Simulation summary

| Crystal | Symmetry | Functional | Result |
|---|---|---|---|
| K4BeP2 | R-3m | r2SCAN+rVV10 | density 1.71 g/cm³; energy above competing phases -55 meV/atom; cohesive energy 2.61 eV/atom |
| BaSr7Cu3Co5O24 | Cm | r2SCAN+U | density 5.88 g/cm³ |
| ZrSiC2 | #160 | r2SCAN meta-GGA | density 4.455 g/cm³; mean distance to the nearest neighbour 1.974 Å; lattice constant a 3.309 Å; mean distance from the Zr site to its 4 nearest neighbours 2.153 Å |
| ordered In0.5Al0.5Br2 | #52 | r2SCAN meta-GGA | density 3.67 g/cm³; energy above competing phases -64 meV/atom; cohesive energy 3.04 eV/atom |